Simulation summary

| Compound | Space group | Method | Result |
|---|---|---|---|
| Al6Zn7 | R-3m, #166 | DFT-r2SCAN | unit cell volume (hexagonal axes) 600.6 Å³; number of atoms in the cell 39 |
| SiZn2 | Fm-3m, #225 | PET-MAD-S 1.6 (machine-learned potential) | unit cell volume 202.5 Å³; number of atoms in the cell 12; volume per atom 16.87 Å³ |
| CoFe | C2/m, #12 | DFT-PBEsol | unit cell volume 261.2 Å³; number of formula units Z 12; volume per atom 10.88 Å³ |
| Cu3Sn | P63/mmc | DFT-r2SCAN | unit cell volume 112.8 Å³; number of formula units Z 2 |
| CSeY2 | P6_3/mmc, #194 | HSE12s | unit cell volume (8 atoms) 161.3 Å³ |
| Cl6InScV | P-31c, #163 | r2SCAN+U+rVV10 | unit cell volume 495.7 Å³; number of atoms in the cell 18; volume per atom 27.54 Å³ |
| AlAs5Ga4InP | Cm, #8 | DFT-PBEsol | unit cell volume (24 atoms) 555.6 Å³ |
| NiO4S | Cmcm, #63 | r2SCAN+U | unit cell volume (Z = 4) 257.0 Å³ |
| AlBr3Cl2SeTeY2 | Pcc2, #27 | DFT-r2SCAN | unit cell volume (40 atoms) 1367 Å³ |
| ordered Ge0.75Si0.25 | Imm2, #44 | DFT-PBEsol | unit cell volume (16 atoms) 354.4 Å³ |
| TiSiO4 | Cmmm | DFT-PBE | unit cell volume 112.5 Å³; number of atoms in the cell 12 |
| CoF5Li3 | P2_1/c, #14 | r2SCAN+U | unit cell volume (36 atoms) 339.8 Å³ |